First-principles data

We ran r2SCAN on AlCa3N in #221 and found that its λ at the reflectance dip is 480 nm and its dip reflectivity R_dip is 16 %.
We ran r2SCAN on TiHfCa2P4 in #10 and found that its λ at the reflectance dip is 470 nm and its dip reflectivity R_dip is 31 %.
When Sn3Pt2NiLa3 in #189 is calculated with r2SCAN, the λ at the reflectance dip is 510 nm and the dip reflectivity R_dip is 45 %.
When Ti2IrIn in P4/mmm is calculated with r2SCAN, the λ at the reflectance dip is 440 nm and the dip reflectivity R_dip is 49 %.
We ran r2SCAN+U on V6LiO13 in #12 and found that its λ at the reflectance dip is 490 nm and its dip reflectivity R_dip is 16 %.
When Ga4Pt3Y in #123 is calculated with r2SCAN, the λ at the reflectance dip is 420 nm and the dip reflectivity R_dip is 36 %.
We ran r2SCAN on Rh12Zr3Sc in #123 and found that its λ at the reflectance dip is 520 nm and its dip reflectivity R_dip is 47 %.
We ran r2SCAN+rVV10 on PaHICl in R3m and found that its λ at the reflectance dip is 590 nm and its dip reflectivity R_dip is 8 %.
We ran r2SCAN on ordered Ba0.5Sr0.5Mg in #123 and found that its λ at the reflectance dip is 670 nm and its dip reflectivity R_dip is 49 %.
We ran r2SCAN on Al8Au4YSi in #139 and found that its λ at the reflectance dip is 530 nm and its dip reflectivity R_dip is 43 %.
When Sc2AsS in #194 is calculated with r2SCAN, the λ at the reflectance dip is 700 nm and the dip reflectivity R_dip is 27 %.
When Y4Mg in I4/mmm is calculated with r2SCAN, the λ at the reflectance dip is 660 nm and the dip reflectivity R_dip is 46 %.
When Ga3Pd2Ca3Ge in #189 is calculated with r2SCAN, the λ at the reflectance dip is 570 nm and the dip reflectivity R_dip is 52 %.
When Pd5Hf3 in #123 is calculated with r2SCAN, the λ at the reflectance dip is 560 nm and the dip reflectivity R_dip is 35 %.
When Y5Ge3C in #193 is calculated with r2SCAN, the λ at the reflectance dip is 670 nm and the dip reflectivity R_dip is 40 %.
We ran r2SCAN on ordered SrIn0.5Al0.5 in #123 and found that its λ at the reflectance dip is 570 nm and its dip reflectivity R_dip is 56 %.
We ran r2SCAN+rVV10 on La6CSe3S2 in #12 and found that its λ at the reflectance dip is 550 nm and its dip reflectivity R_dip is 13 %.
We ran r2SCAN on ZnRuCoTi in #99 and found that its λ at the reflectance dip is 600 nm and its dip reflectivity R_dip is 51 %.
When Ga2Pd2MgCa in #164 is calculated with r2SCAN, the λ at the reflectance dip is 430 nm and the dip reflectivity R_dip is 35 %.
We ran r2SCAN on Mg3AuAl3Ge2 in P-62m and found that its λ at the reflectance dip is 520 nm and its dip reflectivity R_dip is 57 %.
When HfNb2Re3 in P4/mmm is calculated with r2SCAN, the λ at the reflectance dip is 440 nm and the dip reflectivity R_dip is 51 %.
When In4Au3AgLa2 in #115 is calculated with r2SCAN, the λ at the reflectance dip is 480 nm and the dip reflectivity R_dip is 42 %.
We ran r2SCAN on Pt7InGe2Bi2 in #139 and found that its λ at the reflectance dip is 650 nm and its dip reflectivity R_dip is 59 %.
We ran r2SCAN on CuRh2Ti3 in #123 and found that its λ at the reflectance dip is 520 nm and its dip reflectivity R_dip is 39 %.
When AuPd9Zr2 in #123 is calculated with r2SCAN, the λ at the reflectance dip is 390 nm and the dip reflectivity R_dip is 53 %.
We ran r2SCAN on Al5Sr5Si in #187 and found that its λ at the reflectance dip is 400 nm and its dip reflectivity R_dip is 49 %.
We ran r2SCAN on Zn2NiMg in #139 and found that its λ at the reflectance dip is 660 nm and its dip reflectivity R_dip is 57 %.
When CuPdRuGe in #216 is calculated with r2SCAN, the λ at the reflectance dip is 530 nm and the dip reflectivity R_dip is 45 %.
When NbPtCuZn in F-43m is calculated with r2SCAN, the λ at the reflectance dip is 570 nm and the dip reflectivity R_dip is 52 %.
When Ti6Pb2O in P-3m1 is calculated with r2SCAN, the λ at the reflectance dip is 410 nm and the dip reflectivity R_dip is 42 %.
When Sr2NiZn3Ge4 in P-4m2 is calculated with r2SCAN, the λ at the reflectance dip is 560 nm and the dip reflectivity R_dip is 45 %.